Calculated properties

Q: What does EAM (force field) give for alpha-titanium?
A: The volume of the unit cell (2 atoms) is 35.73 Å³.

Task: estimate the DFT (r2SCAN) result for cerium disilicide (CeSi₂) in P6/mmm, #191.
Answer: volume of the conventional unit cell (3 atoms) 60.33 Å³

Task: estimate the DFT-LDA result for WNbS₄ in P2/m, #10.
Answer: unit cell volume (6 atoms) 105.2 Å³ and volume per atom 17.54 Å³

Q: What does PET-MAD-S 1.6 (machine-learned potential) give for Ga₄PAs₂Sb in Pmm2, #25?
A: The unit cell volume is 188.1 Å³ and the number of atoms in the cell is 8.

Task: estimate the hybrid DFT (HSE06) result for cadmium metagermanate ilmenite.
Answer: cell volume (hexagonal axes, Z = 6) 339.3 Å³

Q: What does r2SCAN+rVV10 give for tin diselenide (SnSe₂) in R-3m, #166?
A: The volume of the conventional unit cell (hexagonal axes) is 241.0 Å³, the number of formula units Z is 3 and the volume per atom is 26.78 Å³.

Q: What does DFT (PBEsol) give for TaNi2B2 in I4/mmm?
A: The volume of the unit cell (Z = 2) is 95.03 Å³.

Q: What does DFT (PBE) give for MgCaAsI in Pmm2, #25?
A: The cell volume (4 atoms) is 149.2 Å³.

Q: What does hybrid DFT (HSE06) give for PbClBr in Pnma?
A: The unit cell volume (12 atoms) is 346.6 Å³.

Task: estimate the PET-OMat-S (machine-learned potential) result for ScTlK₂Br₆ in Fm-3m, #225.
Answer: unit cell volume 1582 Å³ and number of formula units Z 4

Q: What does DFT (r2SCAN) give for HfLi₂N₂ in P-3m1, #164?
A: The cell volume V (5 atoms) is 49.45 Å³.

Q: What does r2SCAN-L give for NiRh₂LaB in P4/mmm, #123?
A: The cell volume is 75.34 Å³ and the number of formula units Z is 1.

Q: What does rigid-ion Morse (force field) give for SnGe₂O₆ in C2, #5?
A: The cell volume is 326.9 Å³, the number of atoms in the cell is 18 and the volume per atom is 18.16 Å³.

Task: estimate the DFT (r2SCAN) result for Cu₅Rb₂S₆ in P-4m2, #115.
Answer: conventional cell volume 267.5 Å³ and number of atoms in the cell 13

Q: What does PET-MAD-S 1.6 (machine-learned potential) give for YLaMg₄ in F-43m, #216?
A: The cell volume V is 649.6 Å³ and the number of formula units Z is 4.

Q: What does r2SCAN+rVV10 give for half-Heusler NiYSb?
A: The cell volume V is 250.8 Å³ and the number of formula units Z is 4.